monoclinic V6Li3O16 (Pm)
functional: PBE+U
magnetic moment: 1.0 μB/formula unit

tetragonal CrRaS2 (P4/nmm)
functional: HSE06
remark: other calculations of this phase find no net moment
total magnetization per formula unit: 4.0 μB

orthorhombic Co3B (Pnma)
functional: r2SCAN
total magnetic moment: 4.25 μB per formula unit

tetragonal CoSrLi2O4 (I-42m)
functional: r2SCAN
net moment: 5.00 μB/formula unit